First-principles data

InAsTe3 in P21/m / r2SCAN+rVV10 / isochoric molar heat capacity at 50 K: 69.0 J/(mol K) / isochoric molar heat capacity at 100 K: 104.0 J/(mol K) / isochoric molar heat capacity at 200 K: 119.0 J/(mol K) / isochoric molar heat capacity at 298 K: 122.0 J/(mol K) / isochoric molar heat capacity at 600 K: 124.0 J/(mol K) / isochoric molar heat capacity at 1000 K: 124.5 J/(mol K)